Calculated properties

crystal & symmetry & theory & remark & result \\
\hline
orthorhombic GaCo$_4$Mn$_3$ & Cmmm, orthorhombic & PBEsol & - & unit cell volume 178.2 Å³; number of formula units Z 2 \\
NaBr3 & C2/m & r2SCAN & - & volume of the conventional unit cell (Z = 2) 265.3 Å³ \\
ilmenite-type magnesium metastannate & R$\bar{3}$, rhombohedral & r2SCAN+rVV10 & - & volume of the unit cell (hexagonal axes) 335.7 Å³; number of atoms in the cell 30 \\
B2AsN & P-4m2 & PET-OMat-S (machine-learned potential) & - & unit cell volume (4 atoms) 38.96 Å³ \\
beta-gallium nitride & - & PBE & - & unit cell volume 94.34 Å³; number of atoms in the cell 8; volume per atom 11.79 Å³ \\
hexagonal Hf$_3$Se$_4$ & P6$_3$/m, hexagonal & r2SCAN+rVV10 & - & unit-cell volume (14 atoms) 335.6 Å³; volume per atom 23.97 Å³ \\
rock-salt indium nitride & Fm$\bar{3}$m, cubic & GFN1-xTB (tight binding) & - & unit-cell volume (Z = 4) 114.4 Å³; volume per atom 14.30 Å³ \\
Be2CdSSe2 & Cmc21 & HSE06 & - & cell volume (Z = 4) 462.5 Å³ \\
orthorhombic Ga$_3$AsS$_2$ & Immm, orthorhombic & MS-PBEl & - & unit cell volume (Z = 2) 219.1 Å³; volume per atom 18.26 Å³ \\
rhombohedral Pt$_2$Te$_3$ & R$\bar{3}$m, rhombohedral & r2SCAN+rVV10 & - & volume of the conventional unit cell (hexagonal axes) 720.0 Å³; number of atoms in the cell 30 \\
tetragonal PdRuZrSi$_2$ & I$\bar{4}$m2, tetragonal & HISS & - & cell volume V (10 atoms) 151.7 Å³ \\
tetragonal PbSnS$_2$ & P4/mmm, tetragonal & r2SCAN & - & cell volume V (4 atoms) 102.6 Å³; volume per atom 25.64 Å³ \\
rock-salt hafnium carbide & - & LDA & - & unit cell volume (8 atoms) 95.60 Å³ \\
trigonal Mg$_2$Cu$_2$Sr$_3$P$_4$ & P$\bar{3}$m1, trigonal & PBEsol & - & conventional cell volume 232.8 Å³; number of formula units Z 1; volume per atom 21.16 Å³ \\
tetragonal SnCoAg$_2$S$_4$ & I$\bar{4}$2m, tetragonal & PBEsol & not the ground state & cell volume (16 atoms) 343.2 Å³ \\
tetragonal TlBa$_2$O & I4/mcm, tetragonal & PBE & - & volume of the conventional unit cell 580.2 Å³; number of atoms in the cell 16 \\
monoclinic AlIn$_3$As$_4$ & Pm, monoclinic & r2SCAN & - & unit cell volume (8 atoms) 215.6 Å³ \\
rhombohedral Cu$_5$W & R$\bar{3}$c, rhombohedral & PBE & - & volume of the unit cell (hexagonal axes) 456.9 Å³; number of atoms in the cell 36; volume per atom 12.69 Å³ \\
orthorhombic Ag$_2$AsSe$_2$S & Cmc2$_1$, orthorhombic & r2SCAN+rVV10 & - & unit-cell volume 583.7 Å³; number of atoms in the cell 24 \\
hexagonal Cr$_6$Ti$_6$Ge$_3$SiSb$_2$ & P$\bar{6}$, hexagonal & PBEsol & - & unit cell volume 263.0 Å³; number of atoms in the cell 18 \\
orthorhombic Sn$_2$NiCu$_2$Ag$_3$ & Amm2, orthorhombic & PET-OMat-S (machine-learned potential) & - & conventional cell volume (Z = 2) 268.0 Å³; volume per atom 16.75 Å³ \\
trigonal W$_2$Ta$_3$CN$_4$ & P3m1, trigonal & rVV10 & - & volume of the conventional unit cell 110.0 Å³; number of formula units Z 1 \\
TmMgAu2 & Fm-3m & r2SCAN & - & volume of the unit cell (16 atoms) 316.5 Å³ \\
monoclinic Hg$_4$SnZnS$_2$Se$_4$ & Cm, monoclinic & PET-OMat-S (machine-learned potential) & - & cell volume (24 atoms) 697.1 Å³; volume per atom 29.05 Å³ \\
Ni5Pt3 & Immm & r2SCAN & - & unit cell volume (16 atoms) 200.2 Å³; volume per atom 12.51 Å³ \\
Mg3ZnO4 & P-43m & PET-OMat-S (machine-learned potential) & - & unit cell volume 98.32 Å³; number of formula units Z 1 \\
ThNb2O6 & C2/m & r2SCAN & - & conventional cell volume (Z = 2) 254.5 Å³; volume per atom 14.14 Å³ \\
tetragonal AlGa$_2$Ru$_4$Cr & I4/mmm, tetragonal & r2SCAN & - & unit cell volume (16 atoms) 213.6 Å³; volume per atom 13.35 Å³ \\
cubic Y$_3$MgC & Pm$\bar{3}$m, cubic & AM05 & - & volume of the conventional unit cell 120.2 Å³; number of atoms in the cell 5; volume per atom 24.05 Å³ \\
monoclinic Zr$_5$YN$_4$ & C2/m, monoclinic & r2SCAN & - & unit cell volume (20 atoms) 302.8 Å³ \\
B2 YMg & - & CHGNet 0.3.0 (machine-learned potential) & - & conventional cell volume 55.00 Å³; number of formula units Z 1 \\
osbornite (titanium nitride) & - & PBEsol & - & cell volume 74.30 Å³; number of formula units Z 4 \\